1. In₂S₂Se (space group Cc): r2SCAN+SOC conventional cell volume (20 atoms) 563.7 Å³